Computed values

Calculations on Mn₂GaSi (space group Pmn2₁) with DFT-PBE yield a cell volume (8 atoms) of 105.2 Å³.
Calculations on Cu6Pb (space group R-3m) with DFT (LDA) yield a volume of the conventional unit cell (hexagonal axes, 21 atoms) of 277.3 Å³.
With DFT-r2SCAN, we obtain for PdCuC (space group P3) a volume of the unit cell (Z = 24) of 861.1 Å³ and a volume per atom of 11.96 Å³.
Calculations on Ag₃GaI₄ (space group Pm-3m) with r2SCAN+rVV10 yield a cell volume (8 atoms) of 232.2 Å³ and a volume per atom of 29.02 Å³.